{"compound": "Cd₄Ga₃Al₅S₁₆", "space_group": "#82", "method": "a learned potential, harmonic, at constant volume, on a structure that the potential relaxed and DFT didn't", "MLIP harmonic CV(298 K) [J/(mol K)]": 605}
{"compound": "CsCaInSe3", "space_group": "Cmcm", "system": "element: Cs", "method": "a learned potential, harmonic, at constant volume, on a structure that the potential relaxed and DFT didn't", "MLIP harmonic CV(298 K) [J/(mol K)]": 144.0}
{"compound": "BiB₃S₆", "space_group": "#9", "method": "a learned potential, harmonic, at constant volume, on a structure that the potential relaxed and DFT didn't", "MLIP harmonic CV(298 K) [J/(mol K)]": 187}
{"compound": "Lu₂MgSe₄", "space_group": "#74", "system": "element: Mg", "method": "a learned potential, harmonic, at constant volume, on a structure that the potential relaxed and DFT didn't", "MLIP harmonic CV(298 K) [J/(mol K)]": 167.3}
{"compound": "alpha-Gd₂S₃", "method": "a learned potential, harmonic, at constant volume, on a structure that the potential relaxed and DFT didn't", "MLIP harmonic CV(298 K) [J/(mol K)]": 115.0}
{"compound": "KNaIn₂Se₄", "space_group": "#97", "system": "element: Na", "method": "a learned potential, harmonic, at constant volume, on a structure that the potential relaxed and DFT didn't", "MLIP harmonic CV(298 K) [J/(mol K)]": 192.0}
{"compound": "Li₂ScRhSi₂", "space_group": "#2", "method": "a learned potential, harmonic, at constant volume, on a structure that the potential relaxed and DFT didn't", "MLIP harmonic CV(298 K) [J/(mol K)]": 129.0}
{"compound": "ReOCl₃", "space_group": "#12", "method": "a learned potential, harmonic, at constant volume, on a structure that the potential relaxed and DFT didn't", "MLIP harmonic CV(298 K) [J/(mol K)]": 108.0}
{"compound": "CdB₂O₄", "space_group": "#14", "method": "a learned potential, harmonic, at constant volume, on a structure that the potential relaxed and DFT didn't", "MLIP harmonic CV(298 K) [J/(mol K)]": 103.6}
{"compound": "BaSrAu₂Sb₂", "space_group": "#187", "method": "PET-MAD, harmonic, at constant volume, on a structure that the potential relaxed and DFT didn't", "MLIP harmonic CV(298 K) [J/(mol K)]": 147.0}
{"compound": "MnCrIr₂O₅F₃", "space_group": "#31", "method": "a learned potential, harmonic, at constant volume, on a structure that the potential relaxed and DFT didn't", "MLIP harmonic CV(298 K) [J/(mol K)]": 223}
{"compound": "PbThSe", "space_group": "#129", "method": "PET-MAD, harmonic, at constant volume, on a structure that the potential relaxed and DFT didn't", "MLIP harmonic CV(298 K) [J/(mol K)]": 73.2}
{"compound": "YBi₂O₃Cl₃", "space_group": "#12", "method": "a learned potential, harmonic, at constant volume, on a structure that the potential relaxed and DFT didn't", "MLIP harmonic CV(298 K) [J/(mol K)]": 196.2}
{"compound": "Na₂HgSnS₄", "space_group": "#121", "method": "a learned potential, harmonic, at constant volume, on a structure that the potential relaxed and DFT didn't", "MLIP harmonic CV(298 K) [J/(mol K)]": 183.2}
{"compound": "Co7Mo9N16", "space_group": "P-3m1", "method": "a learned potential, harmonic, at constant volume, on a structure that the potential relaxed and DFT didn't", "MLIP harmonic CV(298 K) [J/(mol K)]": 582}
{"compound": "Li₃Cr₂O₅", "space_group": "#1", "method": "a learned potential, harmonic, at constant volume, on a structure that the potential relaxed and DFT didn't", "MLIP harmonic CV(298 K) [J/(mol K)]": 180}